Computed values

WRhCu4 (space group F-43m) by DFT (r2SCAN) => conventional cell volume 294.5 Å³, number of formula units Z 4, volume per atom 12.27 Å³
PtPdNi2Si4 (space group Pm) by DFT (PBEsol) => conventional cell volume (Z = 1) 106.4 Å³, volume per atom 13.30 Å³
hexagonal ordered Hf<sub>0.5</sub>Ti<sub>0.5</sub>N (space group P-6m2, No. 187) by PET-MAD-S 1.6 (machine-learned potential) => conventional cell volume 42.06 Å³, number of atoms in the cell 4
rhombohedral B<sub>2</sub>O<sub>3</sub> (boron trioxide) (space group R3, No. 146) by DFT (r2SCAN) => conventional cell volume (hexagonal axes, 30 atoms) 378.6 Å³
monoclinic Mg<sub>6</sub>ZnHg<sub>3</sub>S<sub>2</sub>Te<sub>8</sub> (space group Cm, No. 8) by PET-MAD-S 1.6+D3(BJ) (machine-learned potential) => conventional cell volume 1243 Å³, number of formula units Z 2
monoclinic CoNiSi<sub>2</sub> (space group P2<sub>1</sub>, No. 4) by DFT (PBEsol) => conventional cell volume (8 atoms) 86.29 Å³, volume per atom 10.79 Å³
KMg3ZnPAs2 (space group Pmm2) by vdW-DF3-opt1 => conventional cell volume (Z = 1) 183.6 Å³, volume per atom 22.95 Å³
MoPtSe3Te (space group Cm) by SCAN+rVV10 => conventional cell volume 270.0 Å³, number of formula units Z 2